DFT results

| Crystal | Symmetry | Theory | Result |
|---|---|---|---|
| Al4S2SeTe | R3m, No. 160 | rev-vdW-DF2 | unit cell volume (hexagonal axes, 24 atoms) 597.1 Å³; volume per atom 24.88 Å³ |
| Fe6InSi | P4/mmm | PET-OMat-S (machine-learned potential) | unit cell volume 98.79 Å³; number of formula units Z 1; volume per atom 12.35 Å³ |